Calculated properties

Zr6RuRh (space group I4/mmm), -3.6% biaxial strain in the (001) plane, other dimensions held by r²SCAN+rVV10 → density of electronic states g(E) within roughly 0.2 eV on either side of the Fermi level 0.768 states/eV per atom, elastic strain energy 52.13 meV atom⁻¹, mean in-plane stress σ_∥ (positive = tensile) -12.36 GPa
RuSn2 (space group No. 140), +1.6% biaxial strain in (100), no Poisson relaxation by hybrid DFT (HSE06) → density of electronic states g(E) within roughly 0.2 eV on either side of the Fermi level 0.472 states/eV per atom, elastic strain energy 9.699 meV atom⁻¹, mean in-plane stress σ_∥ (positive = tensile) 4.849 GPa
Nb3Ru (space group No. 123) by rSCAN → density of electronic states g(E) within roughly 0.2 eV on either side of the Fermi level 0.512 states/eV per atom, average Fermi velocity 5.799 10⁵ m/s
Zr3NbTi2Ge4 (space group No. 38), biaxial ε_∥ = +1.6%, (100) plane by SCAN → density of electronic states g(E) within roughly 0.2 eV on either side of the Fermi level 0.775 states/eV per atom